DFT results

[r²SCAN] RhSbSe (P2_13), at 300 kelvin: median mean free path (MFP) of heat-conducting phonons = 87 nm, median group velocity of heat-carrying phonons = 2.6 km s⁻¹, median τ of heat-carrying phonons = 31 ps